DFT results

Within PBEsol, Ga2Tb [P6/mmm] (remark: other calculations of this phase find no net moment) is found to have a total magnetic moment per formula unit of 6.04 μ_B.
Within r2SCAN, FeGe3Y3 [C2/m] is found to have a total magnetic moment per formula unit of 0.00 μ_B.